crystal & space group & system & functional & remark & result \\
\hline
Mo2 O8 Zr1 & C2/m & cobalt substituting for zirconium (Co(Zr)) & r²SCAN+rVV10 with HSE06 band edges & further charges may be stable & trap level E_t − E_v (-/2-) 2.53 eV; trap depth E_c − E_t (-/2-) 1.75 eV \\
Ag3 N1 O3 Se1 & R3c & carbon substituting for nitrogen (C(N)) & HSE06 & - & trap level E_t − E_v (+/0) 0.31 eV; trap depth E_c − E_t (+/0) 1.55 eV; trap level E_t − E_v (0/-) 1.19 eV; trap depth E_c − E_t (0/-) 0.66 eV \\
ordered MgTe0.75S0.25 & Pmn21 & fluorine substituting for sulfur (F(S)) & r²SCAN+rVV10 with HSE06 band edges & - & trap level E_t − E_v (+/0) 2.23 eV; trap depth E_c − E_t (+/0) 1.10 eV; trap level E_t − E_v (0/-) 2.45 eV; trap depth E_c − E_t (0/-) 0.89 eV \\
Ge1 N4 Si1 Zn2 & I-4 & nickel substituting for zinc (Ni(Zn)), site 2c at 0 0.5 0.25 & r²SCAN with HSE06 band edges & - & trap level E_t − E_v (+/0) 1.14 eV; trap depth E_c − E_t (+/0) 2.86 eV; trap level E_t − E_v (0/-) 3.31 eV; trap depth E_c − E_t (0/-) 0.69 eV \\
Cu10 S13 Te4 & Cm & promethium substituting for tellurium (Pm(Te)), site 2a at 0.21 0 0.53 & DD-RSH-CAM & 4f levels left out & trap level E_t − E_v (2+/+) 0.52 eV; trap depth E_c − E_t (2+/+) 0.96 eV; trap level E_t − E_v (+/-) 0.73 eV; trap depth E_c − E_t (+/-) 0.76 eV \\
ordered ZnSe0.8S0.2 & R3m & fluorine substituting for sulfur (F(S)) & DD-RSH-CAM & - & trap level E_t − E_v (+/-) 2.50 eV; trap depth E_c − E_t (+/-) 0.58 eV \\
Ba3Sc(CO3)F7 & Cmcm & Cl on O's site, site 8g at 0.1 0.59 0.25 & r²SCAN with HSE06 band edges & further charges may be stable & trap level E_t − E_v (+/-) 3.76 eV; trap depth E_c − E_t (+/-) 3.39 eV \\
ordered Ga0.25Al0.75P & P-43m & gallium vacancy defect (Vac(Ga)) & HSE06 & - & trap level E_t − E_v (2-/3-) 1.71 eV; trap depth E_c − E_t (2-/3-) 0.60 eV \\
diamond-cubic Ge & - & iron interstitial (Fe(i)) & r²SCAN with HSE06 band edges & further charges may be stable & trap level E_t − E_v (+/0) 0.46 eV; trap depth E_c − E_t (+/0) 0.31 eV \\
Ba2InNbO6 & Fm-3m & N on O's site & r²SCAN with HSE06 band edges & further charges may be stable & trap level E_t − E_v (3+/2+) 0.85 eV; trap depth E_c − E_t (3+/2+) 4.27 eV; trap level E_t − E_v (2+/0) 1.50 eV; trap depth E_c − E_t (2+/0) 3.62 eV; trap level E_t − E_v (0/-) 1.81 eV; trap depth E_c − E_t (0/-) 3.31 eV \\
Co3 O6 Y1 & C2/m & hydrogen interstitial (H(i)) & r²SCAN with HSE06 band edges & - & trap level E_t − E_v (+/0) 2.48 eV; trap depth E_c − E_t (+/0) 1.69 eV \\
orthorhombic Zr2WO4(PO4)2 & - & carbon substituting for oxygen (C(O)), site 8d at 0.07 0.35 0.87 & HSE06 & - & trap level E_t − E_v (-/2-) 3.97 eV; trap depth E_c − E_t (-/2-) 1.30 eV \\
Ag2 Ga2 Se1 Te3 & C2 & selenium vacancy defect (Vac(Se)) & r²SCAN+rVV10 with HSE06 band edges & - & trap level E_t − E_v (2+/0) 0.11 eV; trap depth E_c − E_t (2+/0) 1.15 eV; trap level E_t − E_v (0/-) 0.47 eV; trap depth E_c − E_t (0/-) 0.79 eV; trap level E_t − E_v (-/2-) 1.09 eV; trap depth E_c − E_t (-/2-) 0.16 eV \\
SrMg2Sb2 & P-3m1 & interstitial H & HSE06 & - & trap level E_t − E_v (+/-) 0.55 eV; trap depth E_c − E_t (+/-) 0.95 eV \\
As6 Ca8 Sr1 & R-3 & interstitial arsenic (As(i)) & HSE06 & further charges may be stable & trap level E_t − E_v (+/-) 0.83 eV; trap depth E_c − E_t (+/-) 1.22 eV; trap level E_t − E_v (-/3-) 1.51 eV; trap depth E_c − E_t (-/3-) 0.54 eV \\
As3 Ge1 Si2 & C2/m & germanium vacancy defect (Vac(Ge)) & r²SCAN+rVV10 with HSE06 band edges & further charges may be stable & trap level E_t − E_v (0/-) 0.81 eV; trap depth E_c − E_t (0/-) 0.44 eV; trap level E_t − E_v (-/2-) 1.12 eV; trap depth E_c − E_t (-/2-) 0.14 eV \\